Computed values

## cubic Na3Sb in Fm-3m
HSE results
calculated least direct gap: 1.09 eV
measured: Na3Sb (hexagonal, Na3As type, P63/mmc): band gap = 1.1 eV (n-type)